First-principles data

compound	symmetry	theory	result
Ba3Li4As4	Immm, No. 71	r²SCAN+rVV10	conventional cell volume (Z = 2) 527.6 Å³; volume per atom 23.98 Å³
ZrTiY	P3m1, No. 156	DFT-r2SCAN	unit cell volume (Z = 1) 71.53 Å³
AgCdY10	I4/mmm, No. 139	DFT-PBEsol	volume of the conventional unit cell 689.1 Å³; number of atoms in the cell 24; volume per atom 28.71 Å³
Ni4MgSr3Na8F24	P1, No. 1	DFT-r2SCAN	unit cell volume (40 atoms) 501.6 Å³
Ga3NiCo2	P4/mmm, No. 123	DFT-PBEsol	unit cell volume 69.60 Å³; number of atoms in the cell 6; volume per atom 11.60 Å³
SnPb3S4	P4/mmm, No. 123	SevenNet-0 (machine-learned potential)	unit-cell volume 212.4 Å³; number of atoms in the cell 8; volume per atom 26.56 Å³
In3Ag3Mg8	P4/mmm, No. 123	DFT-PBEsol	unit cell volume (Z = 1) 288.0 Å³; volume per atom 20.57 Å³
Cd3PBrI2	Pm, No. 6	DFT-r2SCAN	unit cell volume 248.6 Å³; number of atoms in the cell 7; volume per atom 35.52 Å³
AuY2P	Cmcm, No. 63	DFT-r2SCAN	unit cell volume 378.7 Å³; number of atoms in the cell 16
rock-salt ZrN	Fm-3m	DFT-PBE	cell volume 97.71 Å³; number of atoms in the cell 8
Ga2Zn2Na	I4/mmm, No. 139	DFT (LDA)	cell volume 175.9 Å³; number of formula units Z 2
GeSi2N4	P21/m	DFT-PBE	unit cell volume 157.9 Å³; number of formula units Z 2
InGa3Al	C2/m	DFT-r2SCAN	volume of the conventional unit cell (20 atoms) 403.8 Å³; volume per atom 20.19 Å³
ordered AgIn1.5Al1.5	R32, No. 155	DFT-r2SCAN	cell volume V (hexagonal axes, 24 atoms) 484.3 Å³
Sc3Ga	Pm-3m	DFT-PBEsol	unit cell volume 80.69 Å³; number of atoms in the cell 4
AgInV2O6	P4/mmm	PET-OMat-S (machine-learned potential)	volume of the unit cell 114.9 Å³; number of atoms in the cell 10; volume per atom 11.49 Å³
WGeC2	P3m1, No. 156	DFT-r2SCAN	unit cell volume (4 atoms) 50.05 Å³; volume per atom 12.51 Å³
α-FeO2H	-	r²SCAN+rVV10	volume of the unit cell (16 atoms) 136.6 Å³
ordered InP0.5As0.5	R3m, No. 160	PET-OMAD-S (machine-learned potential)	conventional cell volume (hexagonal axes, 12 atoms) 321.5 Å³
Nb2Ti	Cmcm, No. 63	DFT-r2SCAN	unit cell volume (12 atoms) 211.8 Å³
Sn6AgCo	R-3, No. 148	DFT-PBEsol	volume of the unit cell (hexagonal axes, 24 atoms) 565.8 Å³
SnPt2O6	C2/m	r²SCAN+D3(BJ)-ATM	volume of the unit cell (18 atoms) 220.3 Å³
rock-salt RbF	-	DFT-r2SCAN	conventional cell volume (Z = 4) 179.0 Å³
SrSbSe3	R-3, No. 148	PET-OMat-S+D3(BJ) (machine-learned potential)	unit cell volume (hexagonal axes) 942.8 Å³; number of atoms in the cell 30; volume per atom 31.43 Å³